La4Rh3 on top of c-BN(110) by r2SCAN with HSE06 band edges (remark: this method failed its lab check) => Schottky barrier to the conduction band 2.27 eV, Schottky barrier to the valence band 3.51 eV
Ti2Ga on top of InP(110) by r2SCAN with HSE06 band edges (remark: this method failed its lab check) => Schottky barrier to the conduction band 0.35 eV, Schottky barrier to the valence band 0.99 eV